Simulation summary

compound, symmetry, theory, result
TlPuO(AsO4), No. 15, r²SCAN, unit cell volume (32 atoms) 536.0 Å³; volume per atom 16.75 Å³
LaRuGa2, No. 63, r²SCAN, unit cell volume 319.0 Å³; number of formula units Z 4
L11 NiCu, -, r2SCAN+rVV10, "unit cell volume (hexagonal axes, Z = 3) 64.50 Å³"
Cs2NaNbSe4, No. 70, r2SCAN+rVV10, conventional cell volume 2390 Å³; number of formula units Z 8
CdHg2Zn5S8, No. 6, PET-OMat-S (machine-learned potential), unit cell volume 359.6 Å³; number of formula units Z 1; volume per atom 22.48 Å³
AlInGa2S6, No. 146, LDA, cell volume V (hexagonal axes) 549.7 Å³; number of formula units Z 3; volume per atom 18.32 Å³
C6H10BrNPbS2, No. 2, HSE06+D3, unit cell volume (42 atoms) 517.3 Å³
HfPt3S8, P-3m1, HSE06+D3(BJ), cell volume V (12 atoms) 216.2 Å³
In2GaS3, Cm, HSE, cell volume 665.5 Å³; number of formula units Z 4
Hg6S5Se, P31m, Stillinger-Weber (force field), unit cell volume (12 atoms) 307.3 Å³
Sn2GePb5, No. 6, HSE03, cell volume (8 atoms) 303.1 Å³
MgAu2SnTe4, I-4, PET-MAD-S 1.6 (machine-learned potential), unit cell volume 526.6 Å³; number of atoms in the cell 16; volume per atom 32.91 Å³
Be2SeS, No. 115, optB88-vdW, conventional cell volume 63.51 Å³; number of formula units Z 1
Rb2AlH5, No. 62, r²SCAN, cell volume V 481.9 Å³; number of formula units Z 4
BPC2, P2221, PET-OMat-S (machine-learned potential), volume of the unit cell (Z = 2) 66.80 Å³
CsHg, No. 221, HISS+SOC, volume of the conventional unit cell (2 atoms) 96.13 Å³
TaMnIrNi, No. 47, WC, conventional cell volume 53.10 Å³; number of atoms in the cell 4
cobalt disilicide, No. 140, OFR2, volume of the unit cell 142.1 Å³; number of formula units Z 4
AgCuCdGeS4, No. 82, r²SCAN, unit cell volume 340.6 Å³; number of formula units Z 2
Ca2Ag2CuNi7, No. 6, r²SCAN, unit cell volume 166.9 Å³; number of atoms in the cell 12
Ti6Al3CN2, No. 8, MACE-MPA-0 (machine-learned potential), unit-cell volume 320.8 Å³; number of atoms in the cell 24
elpasolite Cs2NaScBr6, Fm-3m, r2SCAN+rVV10, cell volume 1323 Å³; number of atoms in the cell 40
Sr2ZrTiO6, No. 38, WC, unit-cell volume 259.7 Å³; number of atoms in the cell 20
NbMoAuAl5, No. 25, GGA-PBEsol, unit cell volume (Z = 1) 123.6 Å³
Ag2Co2TeO6, No. 12, PBE+U, cell volume V (22 atoms) 318.3 Å³; volume per atom 14.47 Å³
Mg2Zn2SiGeO8, No. 8, PET-OMat-S+D3(BJ) (machine-learned potential), unit cell volume 324.1 Å³; number of formula units Z 2; volume per atom 11.58 Å³
marcasite iridium pernitride, -, r²SCAN, unit-cell volume 55.43 Å³; number of formula units Z 2
L12 Pt3Ag, Pm-3m, MACE-MPA-0 (machine-learned potential), volume of the conventional unit cell 63.54 Å³; number of formula units Z 1
SrCa5S6, No. 12, HSE, cell volume V 572.7 Å³; number of atoms in the cell 24
B1 cesium fluoride, -, GGA-PBEsol, cell volume 210.0 Å³; number of formula units Z 4
Pt5Sn2, P4/mmm, r2SCAN+SOC, volume of the unit cell 122.7 Å³; number of formula units Z 1
ZrPb2, No. 63, LDA, cell volume V (12 atoms) 291.9 Å³